* ScZrRuPt (space group F-43m, #216): PET-OMat-S (machine-learned potential) cell volume 283.8 Å³, number of atoms in the cell 16
* hexagonal-diamond Ge (space group P63/mmc): DFT (r2SCAN) cell volume 91.38 Å³, number of atoms in the cell 4